NiGe2O5 in P-1 by hybrid DFT (HSE06) -> ΔEf -1.62 eV per atom
Cs2Li2ZrSe4 (cesium lithium zirconium selenide) in C222 by PET-OMAD-S (machine-learned potential) -> bulk elastic modulus 16 GPa
NiPt in Pmma by DFT (r2SCAN) -> rigidity modulus 56 GPa, elastic modulus 155 GPa
Rh2VAl in I4/mmm by DFT (r2SCAN) -> saturation magnetic polarisation Js 0.23 T, spin polarization P at the Fermi energy 41 %
Zr3O2 (zirconium oxide) in R-3c by DFT (r2SCAN) -> 4d orbital population per Zr atom (occupied states) 2.8, Zr 4d-band center vs. EF (occupied states) -2.58 eV, 2p orbital population per O atom (occupied states) 4.8, O 2p-band center vs. EF (occupied states) -7.17 eV
monoclinic hafnium oxide in P21/c, (F_{O}–Sc_{Hf}) defect complex by hybrid DFT (HSE06) -> association energy (positive = bound) for Fermi energy at mid-gap 0.54 eV, association energy (positive = bound) for Fermi energy at the conduction band edge 0.36 eV, association energy (positive = bound) for neutral pair from neutral constituents 5.51 eV
Ta-W compound TaW in P4/nmm by DFT (r2SCAN) -> CIE 1976 lightness 78, CIELAB red-green coordinate a* 1, b* coordinate in CIELAB colour space 2, chroma C* 2
ErAs in Fm-3m, holes by r2SCAN + spin-orbit coupling (remark: The undoped crystal's own electrons and holes change the coefficient by 10 μV/K or more up to 10²⁰ per cm³ at 300 K, up to 10²¹ at 600 K and up to 10²¹ at 900 K, and the second set's often at heavier doping and lower temperature too. Those values, of which some even have their sign reversed, hang on the overlap, and on giving electrons and holes the same relaxation time. r2SCAN can close a real gap. In the DFT code and without spin-orbit coupling, HSE06 gives these bands no gap) -> maximum S²σ/τ at room temperature 0.86 ×10¹⁰ W/(m K² s), maximum S²σ/τ at 600 K 3.2 ×10¹⁰ W/(m K² s), maximum S²σ/τ at 900 K 6.2 ×10¹⁰ W/(m K² s)
Ca-Y-Al compound CaY2Al9 in R-3m by DFT (r2SCAN) -> Ca 3d partial density of states at the Fermi level per eV per Ca atom 0.25, Y 4d partial density of states at the Fermi level per eV per Y atom 0.56, Al 3p partial density of states at the Fermi level per eV per Al atom 0.22
NpH2Br in R-3m by r2SCAN+rVV10 shifted to the HSE06 gap -> computed onset energy in excess of the band gap Eg 0.07 eV, threshold energy for direct absorption of 10 per micrometer 2.79 eV, absorption coefficient at 589 nm from direct transitions 0.00 per μm, ideal solar cell efficiency η (thickness L = 0.5 μm, direct absorption) 7.7 %
CsBa2(N3)5 in Pnma by DFT (r2SCAN) -> Ba NQCC (absolute value) 26.2 MHz, highest ν_NQR(Ba) 13.9 MHz
SrMg3(P2O7)2 in P21/c by DFT (r2SCAN) -> VB1–VB2 splitting 0.00 eV
CH5N5O in Fdd2 by r2SCAN+rVV10 -> 2p orbital population per N atom (occupied states) 3.6, occupied N 2p band centre relative to the VBM -5.45 eV
RhAsSe in P213 by DFT (r2SCAN) -> average atomic basin volume of rhodium from Bader analysis 16.1 Å^3, average atomic basin volume of arsenic from Bader analysis 17.4 Å^3, average atomic basin volume of selenium from Bader analysis 19.7 Å^3
MgZrNi2Sb2 in I-42d by DFT (r2SCAN) -> r2SCAN band gap without spin-orbit coupling 0.35 eV
monolayer WSe2 on Re(10-10) by r2SCAN+rVV10 -> work of adhesion W_adh for rigid separation 1.325 J/m^2, interlayer spacing at the contact 2.435 Å, contact work function 4.850 eV, VL shift on addition of the two-dimensional layer -0.639 eV
CsNiInCl6 in P312 by r2SCAN+U+rVV10 -> average electron effective mass 34.00 m₀
Ga4Al3P7 in R3m by DFT (LDA) -> computed lowest direct bandgap 1.619 eV
tin(II) iodide (SnI2) in C2/m by r2SCAN+rVV10 -> ratio of bulk to shear moduli (K/G) 2.23, longitudinal sound velocity 2.36 km/s, transverse speed of sound 1.25 km/s, average sound speed v_avg 1.40 km/s, TD 123 K, minimum lattice thermal conductivity 0.24 W/(m·K)
RhCo3Al4 in P4/mmm, +0.75% uniaxial strain along [001] by MACE-MPA-0 (machine-learned potential) -> volume per atom 12.1 Å^3/atom
WMoFeB2 (tungsten molybdenum iron boride) in Imm2 by DFT (r2SCAN) -> d ln M/d ln V 3.31, bulk modulus B 299 GPa
CrSiSe2F in P4/mmm by DFT (r2SCAN) -> interband contribution to ε2 at 0.5 eV 51, interband contribution to ε2 at 0.75 eV 24, interband contribution to ε2 at 1 eV 18, interband contribution to ε2 at 1.25 eV 6.7, interband contribution to ε2 at 1.5 eV 4.1, interband contribution to ε2 at 2 eV 4.7
Ba-Sr-Pd compound Ba2Sr3Pd in Immm, -1.6% equibiaxial strain in (001) by DFT (r2SCAN) (remark: without LO-TO splitting) -> highest phonon wavenumber at q = 0 (without LO–TO splitting) 147 cm⁻¹
ScP5 (scandium phosphide) in P21/m, T = 300 K by DFT (r2SCAN) -> 50% thermal conductivity accumulation frequency at 100 nm grain size 108 cm⁻¹, 90% thermal conductivity accumulation frequency at 100 nm grain size 206 cm⁻¹